rhombohedral CsY3Hf2O9 [R-3m] by r2SCAN+rVV10 => cell volume V (hexagonal axes, 180 atoms) 2608 Å³